1. TaMnIrNi (Pmmm): GGA-PBEsol (remark: another spin order may be lower) net moment 1.79 μB/formula unit
2. TbScS3 (Cmcm): r²SCAN (remark: 4f moments left out) magnetic moment 0.00 μB per formula unit
3. Fe5CoNi4 (P2/m): GGA-PBE (remark: another spin order may be lower) total spin moment 16.86 μB per formula unit
4. Tl3Cu2Br2Cl5 (I4/mmm): r2SCAN+rVV10 magnetic moment 0.00 μB per formula unit
5. Ce2Al7 (Imma): r²SCAN total spin moment 0.00 μB per formula unit
6. HfVO4 (P-4m2): LDA (remark: another spin order may be lower) magnetic moment 1.00 μB per formula unit
7. Fe3NiSb12 (R-3): r²SCAN M_tot per f.u. 0.00 μ_B
8. MnIrAl2 (I4/mmm): r²SCAN total spin moment per formula unit 0.00 μB
9. La3Co2Si4 (C2/m): r²SCAN magnetic moment per formula unit 0.00 μB
10. NaAg5F4 (I4mm): HSE total spin moment 0.00 μB per formula unit
11. NaGeN (P63mc): HSE magnetic moment 0.00 μB/formula unit
12. Na2BaVO4F (I4/mcm): r²SCAN total magnetic moment 0.00 μB per formula unit